First-principles data

Compound  Symmetry  Method  Remark  ΔE_f [eV per atom]
Lu2Mg7  R3m  r²SCAN  -  0.00
tetragonal CaRhO  P42/mmc  SevenNet-l3i5 (machine-learned potential)  -  -1.13
IrRhZnAl  P4222  PBEsol  -  -0.68
orthorhombic CsAlS2  Ama2  rev-vdW-DF2  -  -1.47
orthorhombic Mg4Al  Immm  optB88-vdW  doubtful: it includes the strain energy of another functional's geometry  0.00
NiPdPt6Ge4  Pm  SOGGA  doubtful: it relaxed to a cell whose proportions differ from the given one's by over 8%  -0.41
hexagonal AmPd2Pt3  P6/mmm  r²SCAN  -  -0.57
triclinic In4AlBi2Sb3  P1  HSE06  doubtful: it includes the strain energy of another functional's geometry  -0.16